C2 V1 Zr1 in No. 123
functional: DFT (LDA)
conventional cell volume: 42.50 Å³
number of formula units Z: 1

Cd2 Mg1 S4 Zn1 in No. 82
functional: r2SCAN+rVV10
unit-cell volume: 365.3 Å³
number of formula units Z: 2
volume per atom: 22.83 Å³

NaSbSe2 in R3m
functional: DFT-PBEsol
unit cell volume (hexagonal axes): 307.6 Å³
number of formula units Z: 3
volume per atom: 25.64 Å³

RbKCaH4 in I4mm
functional: PBEsol+D3(BJ)
cell volume (Z = 2): 262.6 Å³
volume per atom: 18.76 Å³

Ba1 Rh2 Sb2 in No. 139
functional: hybrid DFT (HSE06)
unit cell volume: 245.3 Å³
number of formula units Z: 2
volume per atom: 24.53 Å³

TlInBr2 in R-3m
functional: r2SCAN+rVV10
unit cell volume (hexagonal axes, Z = 3): 426.8 Å³

Ba5 La2 Sr1 Zn8 in No. 139
functional: hybrid DFT (HSE06)
cell volume V (32 atoms): 1029 Å³

CsAgV2Cl8 in P-3
functional: r2SCAN+U+rVV10
unit cell volume (Z = 1): 331.6 Å³
volume per atom: 27.63 Å³

O3 Si1 Zn1 in No. 72
functional: MACE-MPA-0 (machine-learned potential)
conventional cell volume (Z = 8): 580.7 Å³

Ba3 S5 Si1 in No. 215
functional: DFT-PBEsol
volume of the conventional unit cell: 275.6 Å³
number of atoms in the cell: 9
volume per atom: 30.62 Å³

H4 O4 Pb1 in No. 7
functional: r2SCAN+rVV10
volume of the unit cell (Z = 2): 166.3 Å³
volume per atom: 9.240 Å³

macedonite (PbTiO3)
functional: DFT (r2SCAN)
unit cell volume: 64.55 Å³
number of atoms in the cell: 5

CuAg8 in Immm
functional: DFT (r2SCAN)
cell volume (18 atoms): 300.2 Å³

La2 Ru2 Sn1 in No. 127
functional: DFT (r2SCAN)
conventional cell volume: 233.7 Å³
number of formula units Z: 2

Mn1 Ti3 in No. 71
functional: DFT (LDA)
cell volume V (Z = 2): 113.5 Å³

K4 Mn2 O7 in No. 12
functional: r2SCAN+U
unit-cell volume: 437.8 Å³
number of atoms in the cell: 26

N5 Sc4 Y1 in No. 87
functional: DFT (r2SCAN)
cell volume V (Z = 2): 242.8 Å³
volume per atom: 12.14 Å³

Al1 Ga1 Ti2 Zn2 in No. 187
functional: DFT (r2SCAN)
cell volume V: 91.14 Å³
number of atoms in the cell: 6

HgZnSe2 in Cm
functional: r2SCAN+rVV10
volume of the conventional unit cell: 407.0 Å³
number of formula units Z: 4

Ni1 Se1 in No. 176
functional: r2SCAN+rVV10
cell volume V: 250.6 Å³
number of formula units Z: 6

Au1 La1 O2 in No. 58
functional: DFT (r2SCAN)
conventional cell volume (Z = 2): 136.6 Å³
volume per atom: 17.07 Å³

Cu2 Ga1 Sr1 in No. 166
functional: PET-OMat-S (machine-learned potential)
conventional cell volume (hexagonal axes): 254.3 Å³
number of formula units Z: 3
volume per atom: 21.19 Å³

W3N in P6322
functional: rev-vdW-DF2
unit cell volume: 106.0 Å³
number of formula units Z: 2
volume per atom: 13.25 Å³

Ga1 In1 P1 Sb1 in No. 99
functional: DFT (r2SCAN)
unit cell volume: 98.25 Å³
number of atoms in the cell: 4
volume per atom: 24.56 Å³

Be2 P2 Sr1 in No. 139
functional: HSE03
cell volume V (10 atoms): 167.3 Å³

S2 Se4 Ta2 W1 in No. 156
functional: r2SCAN+D3(BJ)
conventional cell volume: 191.4 Å³
number of formula units Z: 1
volume per atom: 21.27 Å³

Cu6 Hf1 Ni4 Zr1 in No. 71
functional: DFT (r2SCAN)
unit cell volume: 312.3 Å³
number of atoms in the cell: 24

Al1 O6 Pb1 Ru1 in No. 163
functional: DFT (r2SCAN)
unit cell volume: 200.0 Å³
number of formula units Z: 2

B1 MgSe
functional: DFT-PBEsol
volume of the conventional unit cell: 161.7 Å³
number of atoms in the cell: 8

Br7 Ir3 Te1 in No. 156
functional: r2SCAN+rVV10
unit cell volume: 290.8 Å³
number of atoms in the cell: 11
volume per atom: 26.44 Å³

La6 P4 Si1 in No. 63
functional: r2SCAN+rVV10
unit cell volume: 1280 Å³
number of formula units Z: 4

Au1 Mo4 in No. 69
functional: DFT-PBEsol
conventional cell volume: 313.0 Å³
number of atoms in the cell: 20